DFT results

Formula; Symmetry; Functional; Result
Al2WO6; P-31m, trigonal; r2SCAN, harmonic; "ratio of the lowest phonon gap's upper edge to its lower (1 if there is no gap) by r2SCAN 1.01; zero-point energy by r2SCAN 85.5 meV per atom; vibrational entropy at 298 K by r2SCAN 112.5 J/(mol K)"
Ag15ZnIn4; P4/mmm, tetragonal; r2SCAN; "energy above hull 15 meV/atom; cohesive energy 2.74 eV/atom; states at Fermi level 0.28 per eV per atom; unenhanced Sommerfeld coefficient 13.0 mJ/(mol K²); density 9.89 g/cm³"
PtPdAgIn; Pmmm, orthorhombic; PBEsol+DMFT; electronic heat capacity coefficient γ 2.160 mJ/(mol K²)
Sc2IrNi3; R-3m; PBEsol+DMFT; electronic heat capacity coefficient γ 18.084 mJ/(mol K²)
ordered Hf0.5Ti0.5NiCuAl; P-4m2, tetragonal; r2SCAN; "energy above hull 9 meV/atom; cohesive energy 4.92 eV/atom; states at Fermi level 0.44 per eV per atom; unenhanced Sommerfeld coefficient 4.16 mJ/(mol K²); density 8.05 g/cm³; formation energy with spin-orbit coupling -0.505 eV/atom"
Rh6CuAl5; Cmmm, orthorhombic; r2SCAN; "energy above hull 0.0 meV/atom; cohesive energy 5.55 eV/atom; states at Fermi level 0.24 per eV per atom; unenhanced Sommerfeld coefficient 6.8 mJ/(mol K²); density 8.63 g/cm³"
KLuP2O7; P2_1/c, monoclinic; r2SCAN; "isochoric heat capacity (50 K) 47 J/(mol K); isochoric heat capacity (100 K) 94 J/(mol K); isochoric heat capacity (200 K) 150 J/(mol K); isochoric heat capacity (298 K) 185 J/(mol K); isochoric heat capacity (600 K) 239 J/(mol K); isochoric heat capacity (1000 K) 260 J/(mol K)"
La2In3Sn; Pmm2; r2SCAN; "energy above hull 63 meV/atom; cohesive energy 3.72 eV/atom; states at Fermi level 0.42 per eV per atom; unenhanced Sommerfeld coefficient 6.00 mJ/(mol K²); density 6.97 g/cm³; formation energy with spin-orbit coupling -0.670 eV/atom"
HfTi2Mo; Immm; r2SCAN; "energy above hull 19 meV/atom; cohesive energy 5.39 eV/atom; states at Fermi level 1.00 per eV per atom; unenhanced Sommerfeld coefficient 9.44 mJ/(mol K²); density 8.57 g/cm³; formation energy with spin-orbit coupling -0.056 eV/atom"
Mn4Al; I4/m, tetragonal; PBEsol+DMFT; electronic heat capacity coefficient γ 28.195 mJ/(mol K²)
ScAg6Si2; P4/mmm; r2SCAN; "energy above hull 82 meV/atom; cohesive energy 3.51 eV/atom; states at Fermi level 0.34 per eV per atom; unenhanced Sommerfeld coefficient 7.11 mJ/(mol K²); density 7.95 g/cm³"
Y2MnSe4; Fd-3m, cubic; r2SCAN+rVV10; "isochoric heat capacity (50 K) 62.3 J/(mol K); isochoric heat capacity (100 K) 123.2 J/(mol K); isochoric heat capacity (200 K) 158.9 J/(mol K); isochoric heat capacity (298 K) 167.3 J/(mol K); isochoric heat capacity (600 K) 172.9 J/(mol K); isochoric heat capacity (1000 K) 173.6 J/(mol K)"